| Formula | Space group | Theory | Result |
|---|---|---|---|
| rhombohedral Y15ScZr16O56 | R-3m | r²SCAN | cell volume (hexagonal axes) 3450 Å³; number of formula units Z 3 |
| Tl3LaSc2Te6 | C2/m | r2SCAN+rVV10 | unit cell volume 796.1 Å³; number of atoms in the cell 24 |
| orthorhombic SPF3 | Pnma | r2SCAN+D3(BJ) | unit-cell volume (Z = 4) 362.7 Å³ |
| Mn2Co3Zn | P-3m1 | r²SCAN | unit cell volume 142.1 Å³; number of formula units Z 2; volume per atom 11.84 Å³ |